r²SCAN predicts that monoclinic YWN3 [No. 15] (300 K) has a median speed of the phonons responsible for heat conduction along the hardest heat-flow direction of 1.8 km/s and a median relaxation time of heat-carrying phonons along the lowest-κ direction of 18 ps.
r2SCAN+rVV10 gives orthorhombic BaYCuTe3 [No. 63] (300 K) a size of cubic forces relative to harmonic forces in per cent for classical thermal motion of 22, a percent of heat-carrying phonon scattering due to four-phonon processes of 13 and a percentage of lattice thermal conductivity from wave-like tunnelling of 9.
r2SCAN+rVV10 gives monoclinic Pb(XeF2)3(AsF6)2 [No. 12] a nearest-neighbour As–F distance of 1.71 Å, a nearest-neighbour Xe–F distance of 2.01 Å and a nearest-neighbour Pb–F distance of 2.47 Å.
r²SCAN predicts that cubic Y3Fe4Si4 [No. 217] has a magnetization M of 0.00 μB/atom.
r2SCAN with HSE06 band edges gives O vacancy in corundum-type In2O3 [R-3c] (remark: further charges may be stable) a luminescence band width at room temperature for capture of a hole by the defect with charge +1 of 0.52 eV.
r2SCAN with HSE06 band edges predicts that a missing S atom in monoclinic Cu2SiS3 (4a site (0.37, 0.42, 0.12), most favorable growth conditions for the defect) (remark: further charges may be stable) has an E_f(q = 0, E_F = E_VBM) of 1.43 eV, an E_f(q = -1, E_F = E_VBM) of 3.20 eV, an E_f(q = -2, E_F = E_VBM) of 5.17 eV, an E_f(q = -3, E_F = E_VBM) of 7.82 eV and an E_f(q = -4, E_F = E_VBM) of 10.68 eV.
r²SCAN gives rhombohedral MgZnSeS [No. 160] (remark: signs depend on the cell's orientation) an electronic contribution to the Pockels coefficient r22 of -1.34 pm/V, an electronic contribution to the Pockels coefficient r33 of 1.15 pm/V, an electronic contribution to the Pockels coefficient r13 of -0.57 pm/V and an electronic contribution to the Pockels coefficient r51 of -0.61 pm/V.
r²SCAN predicts that the (100) surface of Mn5Sn7 [I4mm] (ending in half a plane of Sn over half a plane of Mn and Mn) has a work function Φ of 4.33 eV.
HSE06 with spin–orbit coupling predicts that TlSe-type TlInSe2 has an undoped Seebeck coefficient at 600 K of -21 uV/K and an undoped Seebeck coefficient at 900 K of -39 uV/K.
HSE predicts that trigonal Be3AlN3 [No. 162] has a magnetization M of 0.00 μB/atom.
r²SCAN gives Ca3Zn4Ga2 [C2/m] a worst-axis ρ_0λ of 26.6 ×10⁻¹⁶ Ω m².
r²SCAN predicts that Au2InGaS4 [I-4] has a V/N of 22.6 Å^3/atom.
HSE gives orthorhombic Cs2BeH4 [No. 62] a calculated E_gap of 5.38 eV.
r²SCAN predicts that monoclinic La5Nb2O12 [No. 12] has a pressure coefficient of the band gap dE_g/dP of -3.1 meV/GPa, a calculated V(dE_g/dV) of 0.44 eV, a calculated change in the smallest direct energy gap per unit volumetric strain of 0.70 eV, a volume scaling exponent of the magnetic moment of 0.49 and an inverse volume compressibility of 141 GPa.
r²SCAN predicts that CdRh2O4 [Fd-3m] has a theoretical density of 7.46 g/cm^3, an E_hull (compound itself excluded from the hull) of -52 meV/atom and an atomization energy per atom of 4.38 eV atom⁻¹.
r²SCAN predicts that tetragonal Y2ZrAs3 [No. 139] has an electric field gradient V_zz at Y of 1.83 ×10²¹ V/m², an asymmetry parameter of the electric field gradient at Y of 0.00, an electric field gradient V_zz at Zr of -5.14 ×10²¹ V/m², an asymmetry parameter of the electric field gradient at Zr of 0.00, an absolute value of eQV_zz/h at the zirconium nucleus of 21.9 MHz and a highest-frequency Zr NQR line of 6.56 MHz.
r²SCAN gives hexagonal La3MnGaS7 [No. 173] a vib. free energy (50 K) of 34 meV/atom, a vib. free energy (100 K) of 30 meV/atom, a vib. free energy (200 K) of 12 meV/atom, a vib. free energy (298 K) of -16 meV/atom, a vib. free energy (600 K) of -145 meV/atom and a vib. free energy (1000 K) of -376 meV/atom.
r²SCAN predicts that orthorhombic RhSbSe [No. 61] has a theoretical density of 8.23 g/cm^3, an E_hull (compound itself excluded from the hull) of -121 meV/atom and an atomization energy per atom of 4.14 eV atom⁻¹. Experiment gives RhSbSe (pyrite-type derivative) a density of 8.56 g/cm³ (298 K, ordered, X-ray density).
HSE gives NaLa2FeO6 [R-3] a calculated largest spacing between adjacent energy levels near the Fermi level of 2.723 eV, a calculated HOMO-LUMO gap of 2.723 eV and a max. atomic spin moment m_s of 2.773 μ_B.
r2SCAN-L gives argyrodite-type Ag7AsS6 a calculated smallest valence-to-conduction band separation at the same k-point of 0.66 eV.
HSE06 with spin–orbit coupling predicts that electrons in Na2PtF6 [P321] (remark: The electrons are so heavy that they may hop rather than move in bands, which the calculation assumes) has a thermoelectric power at 600 K and a carrier density of 1e+18 cm⁻³ of -875 uV/K, a thermoelectric power at 600 K and a carrier density of 1e+19 cm⁻³ of -676 uV/K, a thermoelectric power at 600 K and a carrier density of 1e+20 cm⁻³ of -478 uV/K and a thermoelectric power at 600 K and a carrier density of 1e+21 cm⁻³ of -277 uV/K.
r²SCAN gives Ca3Ag5Ga6 [Immm] a N_3d(E_F) of Ca in states/(eV·Ca atom) of 0.39, a N_4d(E_F) of Ag in states/(eV·Ag atom) of 0.055, a N_4s(E_F) of Ga in states/(eV·Ga atom) of 0.053 and a N_4p(E_F) of Ga in states/(eV·Ga atom) of 0.37.
r²SCAN gives tetragonal Cu2MgGaS4 [No. 121] a volume-specific absorption cross-section σ_abs/V of a small sphere in H₂O (400–700 nm) of 2.4 μm²/μm³ and a volume-specific absorption cross-section σ_abs/V of a small sphere in H₂O (700–1350 nm) of 16 μm²/μm³.
r2SCAN+rVV10 predicts that trigonal SnB2O3F2 [No. 157] (600 K) has a lattice thermal conductivity κ_L of an individual 100 nm crystallite along the a axis of 5.6 W/mK, a lattice thermal conductivity κ_L of an individual 100 nm crystallite along the b axis of 5.6 W/mK and a c-axis lattice thermal conductivity of a single 100 nm grain of 1.3 W/mK.